According to r²SCAN+rVV10, SrZnSb2 (space group Pnma) has a calculated energy gap of 0.0 eV.
According to HISS+SOC, BaCa3Ge2 (space group Pmc21) has a calculated energy gap of 0.8 eV.
At the DFT-LDA level, RbScC2S4O2 (space group P-1) shows a calculated energy gap of 1.2 eV.
At the SCAN+rVV10 level, H3OBr (space group R3m) (remark: doubtful: it relaxed to a cell whose proportions differ from the given one's by over 8%) shows a calculated energy gap of 4.9 eV.
According to DFT-LDA, Nb11Os (space group Immm) has a calculated energy gap of 0.0 eV.
At the r²SCAN level, Co5GaAl4 (space group P4/mmm) shows a calculated energy gap of 0.0 eV.
At the HSE level, silica (space group C2/m) shows a calculated energy gap of 7.3 eV. When SiO2 (amorphous, fused silica) is measured, the band gap is 9.0 eV (298 K).
According to r²SCAN, Y3Co8Sn4 (space group P63mc) has a calculated energy gap of 0.0 eV.